r2SCAN+rVV10 run on LuBr₃ (R-3) finished: abs(C_Q) for Br = 84.7 MHz, highest NQR transition frequency for Br = 42.6 MHz
r2SCAN run on Ta4Nb4Pd (I4/mmm) finished: abs(C_Q) for Nb = 41.5 MHz, highest NQR transition frequency for Nb = 6.92 MHz, V_zz(Pd) = 8.81 ×10²¹ V/m², asymmetry parameter η of the Pd EFG tensor = 0.00, abs(C_Q) for Pd = 141 MHz, highest NQR transition frequency for Pd = 42.2 MHz
r2SCAN+U run on Cu3Co4O12 (Im-3) finished: abs(C_Q) for Co = 9.68 MHz, highest NQR transition frequency for Co = 2.07 MHz, V_zz(O) = -11.0 ×10²¹ V/m², asymmetry parameter η of the O EFG tensor = 0.00, abs(C_Q) for O = 6.83 MHz, highest NQR transition frequency for O = 2.05 MHz
r2SCAN+rVV10 run on C₆H₈CuIN₂ (P2₁/c) finished: abs(C_Q) for I = 447 MHz, highest NQR transition frequency for I = 119 MHz
r2SCAN run on Ce₂InGe₂ (P4/mbm) finished: abs(C_Q) for Ge = 54.4 MHz, highest NQR transition frequency for Ge = 9.07 MHz
r2SCAN run on ZrPd₇Al₂ (I4/mmm) finished: abs(C_Q) for Al = 0.992 MHz, highest NQR transition frequency for Al = 0.297 MHz
r2SCAN+rVV10 run on NaMgSbCl6 (P-31c) finished: abs(C_Q) for Mg = 0.095 MHz, highest NQR transition frequency for Mg = 0.028 MHz, V_zz(Sb) = 1.23 ×10²¹ V/m², asymmetry parameter η of the Sb EFG tensor = 0.00, abs(C_Q) for Sb = 16.2 MHz, highest NQR transition frequency for Sb = 4.86 MHz
r2SCAN run on Zr₃Pd₃Al₂ (P6₃/mcm) finished: abs(C_Q) for Pd = 30.0 MHz, highest NQR transition frequency for Pd = 8.51 MHz, V_zz(Al) = 0.05 ×10²¹ V/m², asymmetry parameter η of the Al EFG tensor = 0.00, abs(C_Q) for Al = 0.180 MHz, highest NQR transition frequency for Al = 0.054 MHz
r2SCAN run on Hf₃Cu₂In₃ (P-62m) finished: abs(C_Q) for Cu = 17.2 MHz, highest NQR transition frequency for Cu = 8.62 MHz, V_zz(In) = -8.33 ×10²¹ V/m², asymmetry parameter η of the In EFG tensor = 0.10, abs(C_Q) for In = 156 MHz, highest NQR transition frequency for In = 25.9 MHz
r2SCAN+rVV10 run on Ba₂In₂SnBi₄ (C2/m) finished: abs(C_Q) for In = 159 MHz, highest NQR transition frequency for In = 25.1 MHz, V_zz(Sn) = -11.4 ×10²¹ V/m², asymmetry parameter η of the Sn EFG tensor = 0.25
r2SCAN+rVV10 run on kalicinite (KHCO₃) finished: abs(C_Q) for H = 0.148 MHz, highest NQR transition frequency for H = 0.119 MHz, V_zz(C) = 2.71 ×10²¹ V/m², asymmetry parameter η of the C EFG tensor = 0.84
r2SCAN run on LaMgCo (Cmcm) finished: abs(C_Q) for Mg = 3.05 MHz, highest NQR transition frequency for Mg = 0.912 MHz, V_zz(Co) = -3.60 ×10²¹ V/m², asymmetry parameter η of the Co EFG tensor = 0.46, abs(C_Q) for Co = 36.6 MHz, highest NQR transition frequency for Co = 7.66 MHz
r2SCAN run on Mg₃In₂Ga₂ (P-1) finished: abs(C_Q) for Ga = 23.2 MHz, highest NQR transition frequency for Ga = 12.6 MHz
r2SCAN run on Rb₂KYbF₆ (P2₁/c) finished: abs(C_Q) for K = 0.779 MHz, highest NQR transition frequency for K = 0.400 MHz
r2SCAN run on LuIrGe (Pnma) finished: abs(C_Q) for Ge = 22.5 MHz, highest NQR transition frequency for Ge = 3.68 MHz
r2SCAN run on Ti₃TaPd (C2/m) finished: abs(C_Q) for Pd = 134 MHz, highest NQR transition frequency for Pd = 36.9 MHz